DFT results

| crystal | symmetry | case | measured | method | remark | result |
|---|---|---|---|---|---|---|
| RbLiCuAs | P21/m, #11 | +3% biaxial strain in the (001) plane | - | HSE06 | - | cell volume per atom 27 Å3/atom |
| half-Heusler TiIrAs | - | -1% biaxial strain in the (001) plane | - | PBEsol+DMFT | - | maximum dynamically screened moment of a d shell in the paramagnetic state 0.034 μ_B; largest equal-time local magnetic moment of any d shell 1.540 μ_B |
| EuCu4Ga | Cmmm | - | - | r²SCAN | - | mean atoms-in-molecules (AIM) basin volume for Eu 18.6 Å³; mean atoms-in-molecules (AIM) basin volume for Cu 14.7 Å³; mean atoms-in-molecules (AIM) basin volume for Ga 16.8 Å³ |
| Ba2LaFe2O7 | I4/mmm | - | - | HSE06 | - | maximum absolute site-projected moment within Fe spheres 3.78 μ_B; maximum absolute site-projected moment within O spheres 0.14 μ_B |
| Y3Au4Ga7 | C2/m | - | - | r²SCAN | - | elastic constant C44 48.5 GPa; elastic constant C55 47.1 GPa; elastic constant C66 45.6 GPa; elastic constant C15 0.5 GPa; elastic constant C25 -16.9 GPa; elastic constant C35 10.4 GPa |
| Li2BaAu | R3m, #160 | - | - | r2SCAN+rVV10 | - | elongation of the crystal's equilibrium form 1; flatness of the Wulff construction 1.084; fractional area of the dominant set of symmetry-equivalent faces on the Wulff polyhedron 25 %; area-averaged γ of the equilibrium crystal shape (ECS) 0.55 J m-2; formation energy of a 5 nm nanoparticle -0.259 eV per atom; equilibrium morphology sphericity 0.97 |
| ZnCd2 | Fm-3m | - | - | optB88-vdW | - | calculated E_g 0.0 eV |
| BeGeN2 | Pna21, #33 | (010) face, outermost layer BeGeN2, subsurface BeGeN2 | - | r²SCAN | - | Δz of surface N (positive away from the slab center) -0.03 Å; Δz of surface Ge (positive away from the slab center) -0.20 Å; Δz of surface Be (positive away from the slab center) -0.22 Å |
| Cu7GaAl6O14 | R-3, #148 | nitrogen atom occupying an oxygen lattice site (NO) | - | the study of a defect in DD-RSH-CAM (with r2SCAN's lattice and size correction) | - | DD-RSH-CAM acceptor ionisation energy of the defect, measured from the valence band edge 1.81 eV; DD-RSH-CAM depth of the defect's deepest level from the nearer band edge 1.81 eV |
| ZrTe3 | P21/m, #11 | (10-1) face, outermost layer Te, subsurface 2 Te | - | r2SCAN+rVV10 | - | direction-averaged surface stress (tensile positive) -0.3 N/m |
| BaTiF6 | R-3m | Al on Ti's site | - | r2SCAN with HSE06 band edges | further charges may be stable | (0/-1) thermodynamic transition level above the valence band edge 2.80 eV; (0/-1) thermodynamic transition level below the conduction band edge 3.91 eV |
| Pb4FeSb6S14 | P21/c, #14 | - | - | r²SCAN | - | crystal cohesive energy 3.34 eV per atom |
| AgCuCdSnSe4 | I-4, #82 | missing silver atom (VAg), in the growth that favours it most | - | r2SCAN+rVV10 with HSE06 band edges | - | E_form (E_F at midgap) 0.42 eV |
| GeO | Pca21, #29 | ultrathin sheet, 2 layers | - | r2SCAN+rVV10 | - | cleavage energy 0.4 J m-2 |
| Ag2MgGeTe4 | I-42m | holes | - | r2SCAN + spin-orbit coupling | The undoped crystal's own electrons and holes change the coefficient by 10 μV/K or more up to 10¹⁸ per cm³ at 300 K, up to 10¹⁹ at 600 K and up to 10²⁰ at 900 K, and the second set's often at heavier doping and lower temperature too. Those values, of which some even have their sign reversed, hang on the gap, and on giving electrons and holes the same relaxation time. r2SCAN usually makes a gap too narrow. HSE06 gives these bands a gap of 0.60 eV | thermoelectric power at 600 K and a carrier density of 1e+18 cm⁻³ -30 μV K⁻¹; thermoelectric power at 600 K and a carrier density of 1e+19 cm⁻³ 277 μV K⁻¹; thermoelectric power at 600 K and a carrier density of 1e+20 cm⁻³ 186 μV K⁻¹; thermoelectric power at 600 K and a carrier density of 1e+21 cm⁻³ 83 μV K⁻¹ |
| Ca3Rh8In | R3m, #160 | - | - | r²SCAN | - | lightness in the CIE L*a*b* color space 85; colour parameter a* 1; CIELAB b* (+ yellow, − blue) 2; C* 3 |
| BaLa2PtO5 | P4/mbm | interstitial O | - | r2SCAN with HSE06 band edges | further charges may be stable | emission bandwidth at 300 K for hole capture by a center of charge -2 0.52 eV |
| Rb3TaS4 | I-43m, #217 | on the lattice of Rb3TaSe4 | - | PBEsol | - | hole eff. mass (directional harmonic avg.) 1.678 m_0 |
| Al0.3125Ga0.6875As/AlAs0.6875P0.3125 on GaAs(001) | - | - | - | HSE06 + spin-orbit coupling | - | CBO (AlAs0.6875P0.3125 − Al0.3125Ga0.6875As) -0.297 eV; VBO (Al0.3125Ga0.6875As − AlAs0.6875P0.3125) 0.509 eV; calculated E_g(Al0.3125Ga0.6875As) 1.718 eV; calculated E_g(AlAs0.6875P0.3125) 1.930 eV |
| CdZn4S2Se3 | Imm2, #44 | (100) face, 5.9 Å film | - | r²SCAN | - | E_vac − E_VBM 5.9 eV |
| wurtzite-derived ZnSiN2 | - | antisite nitrogen on the zinc sublattice (NZn), in the growth that favours it most | - | r2SCAN with HSE06 band edges | - | defect formation energy ΔH_D,q (q = -3, E_F = E_V) 17.93 eV |
| monoclinic HfO2 | P21/c, #14 | vacancy-lutetium pair (VO–LuHf) | - | HSE06 | - | total magnetic moment in charge state +1 0 μ_B; total magnetic moment in charge state 0 1 μ_B; total magnetic moment in charge state -1 0 μ_B; total magnetic moment in charge state -2 1 μ_B |
| rock salt EuO | - | - | band gap 1.12 eV (rocksalt, 298 K) | HSE06 | - | calculated E_g 0.0 eV |
| LaCu2Al3 | Cmcm, #63 | - | - | r²SCAN | - | mean Bader effective charge Q_B of La 1.22 e; mean Bader effective charge Q_B of Cu -1.56 e; mean Bader effective charge Q_B of Al 0.63 e |
| Ba3CaGeN4 | P21/c, #14 | - | - | r²SCAN | - | heat of formation -0.8 eV per atom |
| alpha-SrCN2 | - | - | SrCN2 (phase not stated): formation enthalpy -72.5 kcal/mol (298 K) | HSEsol | - | heat of formation -0.9 eV per atom |
| YRh3Si2 | P6/mmm, #191 | - | - | r²SCAN | - | Re ε_r at 633 nm wavelength 0.81; ε″(633 nm) 17 |
| Cs4ScNp3S8 | R-3m | - | - | r2SCAN+rVV10 | - | site-resolved magnetic moment (Sc) 0.06 μ_B; site-resolved magnetic moment (Np) 3.63 μ_B |
| RbLaCr2O8 | P4/nnc, #126 | - | - | r²SCAN | - | cell volume per atom 16 Å3/atom |
| HgZnS2 | I-42d, #122 | - | - | r2SCANh | - | high-frequency dielectric constant 6.47; min ω_opt(Γ) 37 1/cm; highest zone-centre vibrational frequency including the LO shift 333 1/cm |
| Ni6AlSn | P4/mmm, #123 | - | - | r²SCAN | - | mean atoms-in-molecules (AIM) basin volume for Ni 12.4 Å³; mean atoms-in-molecules (AIM) basin volume for Al 5.2 Å³; mean atoms-in-molecules (AIM) basin volume for Sn 14.6 Å³ |
| Ga4SnSb2Se | I-42m | N on Se's site | - | HSE06 | - | (0/-1) thermodynamic transition level above the valence band edge 0.02 eV; (0/-1) thermodynamic transition level below the conduction band edge 0.65 eV |